Computed values

VNb [Fd-3m] was studied in DFT-LDA, where its volume of the conventional unit cell equals 241.4 Å³, its number of atoms in the cell equals 16 and its volume per atom equals 15.09 Å³.
Within DFT-LDA, GaAlZnSe2S2 [#16] is found to have a volume of the conventional unit cell (14 atoms) of 298.6 Å³ and a volume per atom of 21.33 Å³.
Pt16Y15LaP16 [#42] was studied in r²SCAN, where its volume of the conventional unit cell equals 3681 Å³, its number of formula units Z equals 4 and its volume per atom equals 19.17 Å³.
Ni2Pd3VSiGe2 [#6] was studied in SevenNet-l3i5 (machine-learned potential), where its volume of the conventional unit cell equals 125.5 Å³ and its number of atoms in the cell equals 9.
NiSi [#12] was studied in HSE, where its volume of the conventional unit cell equals 99.09 Å³ and its number of atoms in the cell equals 8.
lithium niobite (NbLiO2) was studied in GGA-PBEsol, where its volume of the conventional unit cell (8 atoms) equals 75.22 Å³.
Within HISS, Al3GaPAs3 [#25] is found to have a volume of the conventional unit cell of 175.8 Å³ and a number of atoms in the cell of 8.
Within PBE0, tetragonal NbDyO4 is found to have a volume of the conventional unit cell of 295.2 Å³ and a number of formula units Z of 4.
Within GGA-PBE, SrCa3Se4 [P3m1] is found to have a volume of the conventional unit cell of 459.0 Å³ and a number of formula units Z of 2.
In2GeS5 [C2/m] was studied in r²SCAN, where its volume of the conventional unit cell equals 1568 Å³ and its number of formula units Z equals 8.
Within GGA-PBEsol, Cu5Pb [C2/m] is found to have a volume of the conventional unit cell (12 atoms) of 164.5 Å³.
Within r2SCAN+D3(BJ), LiSc2TaO6 [R3] is found to have a volume of the conventional unit cell (hexagonal axes) of 341.3 Å³ and a number of formula units Z of 3.